BeTe2Zn (space group Pmn2_1) / r2SCAN and r2SCAN+rVV10 / largest component of the Pockels tensor 1.90 pm/V / maximum electro-optic figure of merit n³r 38.6 pm/V / highest n³r normalized by the relative permittivity in the field direction 4.13 pm/V
sodium lithium tetraborate (space group Fdd2) / DFT-r2SCAN / largest component of the Pockels tensor 0.74 pm/V / maximum electro-optic figure of merit n³r 3.05 pm/V / highest n³r normalized by the relative permittivity in the field direction 0.51 pm/V
LiClO4·3H2O (space group P6_3mc) / r2SCAN and r2SCAN+rVV10 / largest component of the Pockels tensor 1.76 pm/V / maximum electro-optic figure of merit n³r 5.63 pm/V / highest n³r normalized by the relative permittivity in the field direction 0.94 pm/V
CuAu-ordered copper aluminium disulphide / DFT-r2SCAN / largest component of the Pockels tensor 0.79 pm/V / maximum electro-optic figure of merit n³r 11.0 pm/V / highest n³r normalized by the relative permittivity in the field direction 1.43 pm/V